Calculated properties

* trigonal bismuth scandate [P3m1]: r2SCAN unit cell volume 66.47 Å³, number of atoms in the cell 5